Calculated properties

Calculations on electrons in AgCuIn₂S₄ (I4̄2m, no. 121) with HSE06 with spin–orbit coupling yield a Seebeck coefficient (1e+18 cm⁻³ doping, 900 K) of -402 μV K⁻¹, a Seebeck coefficient (1e+19 cm⁻³ doping, 900 K) of -215 μV K⁻¹ and a Seebeck coefficient (1e+20 cm⁻³ doping, 900 K) of -80 μV K⁻¹.